First-principles data

With AMSET without the carriers' screening of phonons (r2SCAN's bands fitted to HSE06's, with spin-orbit coupling), we obtain for Cu2MgO4 (space group I41/amd) an AMSET-calculated hole mobility μ$_h$ at 600 K of 1 cm²/Vs, a p-type PF_max (AMSET, 600 K) of 6.9 μW/(cm K²), a thermoelectric power from AMSET for 10¹⁹ holes/cm³ at 600 K of 617 μV K⁻¹, a ZT_max (p-type, T = 600 K, κ$_{ph}$ assumed) of 0.38, a second-best-axis μ$_p$ at 600 K computed with AMSET of 1 cm²/Vs and a Fröhlich scattering rate for holes in the pristine material at 600 K of 303.2 per ps.